Calculated properties

Calculations on Hg2SeTe [R3m] with Stillinger-Weber (force field) yield a unit cell volume (hexagonal axes, 12 atoms) of 370.0 Å³ and a volume per atom of 30.83 Å³.
Calculations on TlInSeI6 [I-4] with r2SCAN yield a unit cell volume (18 atoms) of 704.4 Å³.
With HSE03, we obtain for VNiGa [I4mm] a unit cell volume (Z = 2) of 74.27 Å³.
Calculations on Zr4Fe2Pt2SbAs3 [C2] with r2SCAN yield a unit cell volume of 446.5 Å³ and a number of formula units Z of 2.
With r2SCAN, we obtain for RhPdCuSn [I-4m2] a unit cell volume (Z = 2) of 119.4 Å³.
With Stillinger-Weber (force field), we obtain for 15R-zinc(II) sulfide a unit cell volume (hexagonal axes, 30 atoms) of 592.2 Å³ and a volume per atom of 19.74 Å³.
With MACE-MPA-0 (machine-learned potential), we obtain for BaPdRhGe2 [C2] a unit cell volume of 674.0 Å³ and a number of atoms in the cell of 30.
Calculations on Ti (titanium) [Im-3m] with PBEsol yield a unit cell volume of 33.17 Å³, a number of atoms in the cell of 2 and a volume per atom of 16.58 Å³.
With r2SCAN, we obtain for TaNb6Sb [Pm-3] a unit cell volume of 147.4 Å³ and a number of formula units Z of 1.
Calculations on W2Nb2GeSi7 [P4mm] with r2SCAN+SOC yield a unit cell volume of 170.3 Å³ and a number of formula units Z of 1.
Calculations on Pt8Sn [I4/mmm] with r2SCAN yield a unit cell volume of 282.4 Å³ and a number of formula units Z of 2.
Calculations on PtGe2Te3 [Immm] with PBEsol yield a unit cell volume (12 atoms) of 281.4 Å³.
Calculations on YHfTi2 [Pmm2] with PET-OMat-S (machine-learned potential) yield a unit cell volume (Z = 1) of 88.93 Å³.
Calculations on Co2WTeO8 [P2] with PBE yield a unit cell volume (12 atoms) of 134.5 Å³.
With r2SCAN, we obtain for Li3TlTiSe4 [R3m] a unit cell volume (hexagonal axes) of 730.4 Å³, a number of atoms in the cell of 27 and a volume per atom of 27.05 Å³.
Calculations on ZnO (zinc(II) oxide) [R3m] with rigid-ion Morse (force field) yield a unit cell volume (hexagonal axes, 24 atoms) of 279.6 Å³.
Calculations on Al2S2Se [C2/m] with SevenNet-l3i5+D3(BJ) (machine-learned potential) yield a unit cell volume of 399.6 Å³ and a number of formula units Z of 4.
Calculations on Au2SnO4 [C2] with r2SCAN+rVV10 yield a unit cell volume (140 atoms) of 1834 Å³.
Calculations on CaLaPdGa [F-43m] with HSE06 yield a unit cell volume of 396.5 Å³, a number of atoms in the cell of 16 and a volume per atom of 24.78 Å³.
With r2SCAN+D3(BJ), we obtain for PS2 [C2/m] a unit cell volume of 253.5 Å³, a number of atoms in the cell of 12 and a volume per atom of 21.13 Å³.
Calculations on TaPtS3Se [Pm] with r2SCAN+D3(BJ) yield a unit cell volume of 117.8 Å³ and a number of formula units Z of 1.
With HSE06+D3(BJ), we obtain for In6Te3Se2S [P1] (remark: doubtful: it relaxed to a cell whose proportions differ from the given one's by over 8%) a unit cell volume of 326.4 Å³ and a number of formula units Z of 1.
Calculations on Nb4Pd4Si3Ge [Pm] with r2SCAN yield a unit cell volume of 183.2 Å³, a number of atoms in the cell of 12 and a volume per atom of 15.27 Å³.
With r2SCAN, we obtain for Y3Au4Al7 [C2/m] a unit cell volume (28 atoms) of 532.6 Å³.
Calculations on Rb2KAsCl6 [Fm-3m] with SevenNet-l3i5+D3(BJ) (machine-learned potential) yield a unit cell volume of 1265 Å³ and a number of formula units Z of 4.
With PBEsol, we obtain for Ti2CoGa3 [P63/mmc] a unit cell volume of 168.6 Å³, a number of atoms in the cell of 12 and a volume per atom of 14.05 Å³.
With r2SCAN, we obtain for Cu4O [C2/m] a unit cell volume of 1349 Å³, a number of atoms in the cell of 120 and a volume per atom of 11.24 Å³.
Calculations on ThAs2O7 [C2/c] with PBE yield a unit cell volume of 832.0 Å³, a number of formula units Z of 4 and a volume per atom of 20.80 Å³.
Calculations on HfTiN2 [P4/mmm] with r2SCAN+rVV10 yield a unit cell volume of 42.44 Å³ and a number of formula units Z of 1.
With PBE, we obtain for delta-Al3Ni2 [P-3m1] a unit cell volume of 69.42 Å³ and a number of atoms in the cell of 5.
With r2SCAN+rVV10, we obtain for Na2HfSe3 [C2/m] a unit cell volume (24 atoms) of 558.2 Å³.
Calculations on NiClBr [R3m] with LDA yield a unit cell volume (hexagonal axes) of 178.8 Å³, a number of atoms in the cell of 9 and a volume per atom of 19.87 Å³.